Computed values

- MgZrO3 (space group R3c), electrons: HSE06 + spin-orbit coupling highest power factor over relaxation time (300 K) 36 ×10¹⁰ W/(m K² s), highest power factor over relaxation time (600 K) 61 ×10¹⁰ W/(m K² s), highest power factor over relaxation time (900 K) 70 ×10¹⁰ W/(m K² s)
- HgCd2Se2S (space group Cmc21, no. 36), hole transport: r²SCAN + spin-orbit coupling (remark: The undoped crystal's own electrons and holes change the coefficient by 10 μV/K or more up to 10¹⁸ per cm³ at 600 K and up to 10¹⁹ at 900 K, and the second set's often at heavier doping and lower temperature too. Those values, of which some even have their sign reversed, hang on the gap, and on giving electrons and holes the same relaxation time. r2SCAN usually makes a gap too narrow. HSE06 gives these bands a gap of 1.11 eV) highest power factor over relaxation time (with a coefficient of at least 100 microvolt per K, 300 K) 5.6 ×10¹⁰ W/(m K² s)
- AgAsSe3F6 (space group C2/m, no. 12), hole transport: r²SCAN + spin-orbit coupling highest power factor over relaxation time (300 K) 6.1 ×10¹⁰ W/(m K² s), highest power factor over relaxation time (600 K) 12 ×10¹⁰ W/(m K² s), highest power factor over relaxation time (900 K) 19 ×10¹⁰ W/(m K² s)
- Te2O3F2 (space group P-1, no. 2), hole transport: HSE06 + spin-orbit coupling highest power factor over relaxation time (300 K) 22 ×10¹⁰ W/(m K² s), highest power factor over relaxation time (600 K) 33 ×10¹⁰ W/(m K² s), highest power factor over relaxation time (900 K) 35 ×10¹⁰ W/(m K² s)
- Sr4Al6O12(SO4) (space group I-43m), electrons: r²SCAN + spin-orbit coupling highest power factor over relaxation time (300 K) 3.0 ×10¹⁰ W/(m K² s), highest power factor over relaxation time (600 K) 8.2 ×10¹⁰ W/(m K² s), highest power factor over relaxation time (900 K) 15 ×10¹⁰ W/(m K² s)
- AgInGa4Te8 (space group C2), holes: HSE06 + spin-orbit coupling highest power factor over relaxation time (with a coefficient of at least 100 microvolt per K, 300 K) 5.9 ×10¹⁰ W/(m K² s)
- YRh3C (space group Pm-3m, no. 221), hole transport: r²SCAN + spin-orbit coupling (remark: The undoped crystal's own electrons and holes change the coefficient by 10 μV/K or more up to 10²⁰ per cm³ at 300 K, up to 10²¹ at 600 K and up to 10²¹ at 900 K, and the second set's often at heavier doping and lower temperature too. Those values, of which some even have their sign reversed, hang on the overlap, and on giving electrons and holes the same relaxation time. r2SCAN can close a real gap. HSE06 gives these bands no gap) highest power factor over relaxation time (300 K) 4.1 ×10¹⁰ W/(m K² s), highest power factor over relaxation time (600 K) 7.8 ×10¹⁰ W/(m K² s), highest power factor over relaxation time (900 K) 10 ×10¹⁰ W/(m K² s)
- BaCeO3 (space group Imma, no. 74), hole transport: HSE06 + spin-orbit coupling highest power factor over relaxation time (with a coefficient of at least 100 microvolt per K, 300 K) 11 ×10¹⁰ W/(m K² s)
- spinel CdAl2S4, conduction-band electrons: r²SCAN + spin-orbit coupling highest power factor over relaxation time (with a coefficient of at least 100 microvolt per K, 300 K) 8.8 ×10¹⁰ W/(m K² s)
- Ge2O3 (space group R-3, no. 148), conduction-band electrons: r²SCAN + spin-orbit coupling highest power factor over relaxation time (300 K) 26 ×10¹⁰ W/(m K² s), highest power factor over relaxation time (600 K) 47 ×10¹⁰ W/(m K² s), highest power factor over relaxation time (900 K) 62 ×10¹⁰ W/(m K² s)
- BaCa(BO3)F (space group Cm), holes: HSE06 + spin-orbit coupling highest power factor over relaxation time (300 K) 6.6 ×10¹⁰ W/(m K² s), highest power factor over relaxation time (600 K) 6.2 ×10¹⁰ W/(m K² s), highest power factor over relaxation time (900 K) 4.9 ×10¹⁰ W/(m K² s)
- La4Ti3O12 (space group R-3, no. 148), conduction-band electrons: r²SCAN + spin-orbit coupling highest power factor over relaxation time (300 K) 32 ×10¹⁰ W/(m K² s), highest power factor over relaxation time (600 K) 41 ×10¹⁰ W/(m K² s), highest power factor over relaxation time (900 K) 41 ×10¹⁰ W/(m K² s)